Computed values

Within r2SCAN+rVV10, Cs₂KAuO₂ (P4₂/mnm) is found to have an O 2p electron count per atom (filled states) of 5.2 and an occupied O 2p band center relative to the valence band maximum of -1.85 eV.
Within DFT-r2SCAN, Ba₂Ta₆O₁₅(TeO₃)₂ (C2/m) is found to have a Te 5p electron count per atom (filled states) of 1.9, an occupied Te 5p band center relative to the valence band maximum of -4.01 eV, an O 2p electron count per atom (filled states) of 5.0 and an occupied O 2p band center relative to the valence band maximum of -2.34 eV.
Within DFT-r2SCAN, BaSbO(BO₃) (Pnma) is found to have a Ba 5p electron count per atom (filled states) of 5.9, an occupied Ba 5p band center relative to the valence band maximum of -10.62 eV, a Sb 5s electron count per atom (filled states) of 1.5, an occupied Sb 5s band center relative to the valence band maximum of -5.92 eV, a Sb 5p electron count per atom (filled states) of 1.6 and an occupied Sb 5p band center relative to the valence band maximum of -2.87 eV.
Y₄CuAg₂Al (R3̄m) was studied in DFT-r2SCAN, where its Y 4d electron count per atom (filled states) equals 2.1, its centre of gravity of the occupied Y 4d states with respect to the Fermi energy equals -1.94 eV, its Cu 3d electron count per atom (filled states) equals 9.7, its centre of gravity of the occupied Cu 3d states with respect to the Fermi energy equals -3.11 eV, its Ag 4d electron count per atom (filled states) equals 9.7 and its centre of gravity of the occupied Ag 4d states with respect to the Fermi energy equals -5.30 eV.
CuP₂TeO₈ (P2₁/m) was studied in r2SCAN+U, where its Cu 3d electron count per atom (filled states) equals 9.2, its occupied Cu 3d band center relative to the valence band maximum equals -2.96 eV, its P 3p electron count per atom (filled states) equals 1.1, its occupied P 3p band center relative to the valence band maximum equals -5.29 eV, its Te 5s electron count per atom (filled states) equals 1.6 and its occupied Te 5s band center relative to the valence band maximum equals -8.65 eV.
Within DFT-r2SCAN, FeRhGa₂ (P4/mmm) is found to have a Fe 3d electron count per atom (filled states) of 6.9, a centre of gravity of the occupied Fe 3d states with respect to the Fermi energy of -2.41 eV, a Rh 4d electron count per atom (filled states) of 8.4, a centre of gravity of the occupied Rh 4d states with respect to the Fermi energy of -2.97 eV, a Ga 4s electron count per atom (filled states) of 1.0 and a centre of gravity of the occupied Ga 4s states with respect to the Fermi energy of -7.83 eV.
ZnMnSnO4 (Imma) was studied in r2SCAN+U, where its Zn 3d electron count per atom (filled states) equals 9.9, its occupied Zn 3d band center relative to the valence band maximum equals -6.22 eV, its Mn 3d electron count per atom (filled states) equals 5.2, its occupied Mn 3d band center relative to the valence band maximum equals -2.79 eV, its Sn 5s electron count per atom (filled states) equals 0.7 and its occupied Sn 5s band center relative to the valence band maximum equals -8.32 eV.
Within DFT-r2SCAN, Li₂Ge₂O₅ (Ccc2) is found to have a Ge 4s electron count per atom (filled states) of 0.6, an occupied Ge 4s band center relative to the valence band maximum of -7.30 eV, a Ge 4p electron count per atom (filled states) of 1.0, an occupied Ge 4p band center relative to the valence band maximum of -3.87 eV, an O 2p electron count per atom (filled states) of 5.1 and an occupied O 2p band center relative to the valence band maximum of -2.02 eV.
Within DFT-r2SCAN, Cs₄KCd₃F₁₂ (Im3̄m) is found to have a F 2p electron count per atom (filled states) of 5.8 and a centre of gravity of the occupied F 2p states with respect to the Fermi energy of -1.59 eV.
Within r2SCAN+rVV10, Fr₂CaSnCl₆ (Fm3̄m) is found to have a Sn 5s electron count per atom (filled states) of 1.9, an occupied Sn 5s band center relative to the valence band maximum of -4.23 eV, a Sn 5p electron count per atom (filled states) of 1.3, a Cl 3p electron count per atom (filled states) of 5.7 and an occupied Cl 3p band center relative to the valence band maximum of -2.41 eV.
Within DFT-r2SCAN, CrNi₁₄Ge (P4/mmm) is found to have a Ge 4p electron count per atom (filled states) of 3.2 and a centre of gravity of the occupied Ge 4p states with respect to the Fermi energy of -5.09 eV.
MgCo₄O₈ (C2/m) was studied in r2SCAN+U, where its Co 3d electron count per atom (filled states) equals 7.0, its occupied Co 3d band center relative to the valence band maximum equals -2.95 eV, its O 2p electron count per atom (filled states) equals 4.9 and its occupied O 2p band center relative to the valence band maximum equals -3.33 eV.